## orthorhombic Ba2BiFeS5 (Pnma)
r2SCAN+rVV10 results
ΔEf: -1.45 eV/atom

## tetragonal Ba3Ta2S7 (I4/mmm)
r2SCAN+rVV10 results
G-modulus: 40.5 GPa
elastic modulus (E): 104 GPa
negative ratio of transverse to axial strain: 0.28
ρ: 5.66 g/cm3
bulk modulus of elasticity: 80.3 GPa
A^U: 0.55